Calculated properties

DFT-r2SCAN predicts that SrAl₂O(BO₃)₂ (P6̄) has an ion-clamped dielectric constant of 2.37, a wavenumber of the lowest optical phonon at the Γ point of 66 cm⁻¹ and a highest phonon frequency at Γ with the non-analytical term correction of 1413 cm⁻¹.

DFT-r2SCAN predicts that CaSi(BO3)2 (R-3) has an ion-clamped dielectric constant of 2.97, an ε_ion of 5.45, a RI of 1.72, a linear birefringence of 0.088, a normal-incidence reflectance below the band gap of 0.070 and an electronic polarizability αe of 8.91 Å³ per formula unit.

DFT-HSE06 predicts that Al2GeTe (I-42d) has an ion-clamped dielectric constant of 9.79, a RI of 3.13, a linear birefringence of 0.027, a normal-incidence reflectance below the band gap of 0.266 and an electronic polarizability αe of 18.9 Å³ per formula unit.

DFT-r2SCAN predicts that AgIn(SeO₄)₂ (R3̄) (remark: has imaginary modes) has an ion-clamped dielectric constant of 3.40, a RI of 1.84, a linear birefringence of 0.015, a normal-incidence reflectance below the band gap of 0.088, an electronic polarizability αe of 16.9 Å³ per formula unit and a highest LO frequency of the IR-active modes of 960 cm⁻¹.